| Crystal | Symmetry | Functional | Result |
|---|---|---|---|
| Mg₂Pt₅Si | No. 55 | r2SCAN meta-GGA | energy above hull 0.0 meV/atom; cohesive energy 5.39 eV/atom; states at Fermi level 0.14 per eV per atom; unenhanced Sommerfeld coefficient 2.56 mJ/(mol K²); density 14.86 g/cm³; formation energy with spin-orbit coupling -0.789 eV/atom |
| Ca₁₀(PO₄)₆Se | No. 147 | r2SCAN meta-GGA | isochoric heat capacity (50 K) 119 J/(mol K); isochoric heat capacity (100 K) 328 J/(mol K); isochoric heat capacity (200 K) 578 J/(mol K); isochoric heat capacity (298 K) 713 J/(mol K); isochoric heat capacity (600 K) 906 J/(mol K); isochoric heat capacity (1000 K) 976 J/(mol K) |
| Ba₂Sr₂Cu | No. 123 | r2SCAN meta-GGA | energy above hull 66 meV/atom; cohesive energy 2.29 eV/atom; states at Fermi level 0.91 per eV per atom; unenhanced Sommerfeld coefficient 10.65 mJ/(mol K²); density 3.38 g/cm³ |
| GdGe26Si26Bi | R3m | r2SCAN, harmonic, at constant volume | harmonic heat capacity at 298 K by r2SCAN 1166 J/(mol K) |